SCAN gives α-GeTe (R3m) a cell volume (hexagonal axes, Z = 3) of 159.9 Å³. PET-OMAD-S (machine-learned potential) gives Pt3AgGa2 (P4/mmm) a conventional cell volume (6 atoms) of 89.54 Å³. HSE06+D3(BJ) predicts that AuNCO (Cmcm) has a volume of the conventional unit cell (16 atoms) of 251.4 Å³. r²SCAN predicts that Zr4O5N2 (C2/c) has a cell volume V (88 atoms) of 1056 Å³.